Computed values

Formula; Space group; Theory; Gain of a spin spiral over the lowest collinear order [meV per magnetic atom]; Share of a twist's cost that competing couplings take away [%]; Angle from collinear of the spiral's nearest spins that turn [°]; Twist of the spin spiral [° per nm]
Mg4VO5; I4/mmm; r2SCAN+U; 0.0; 10; 0.00; 0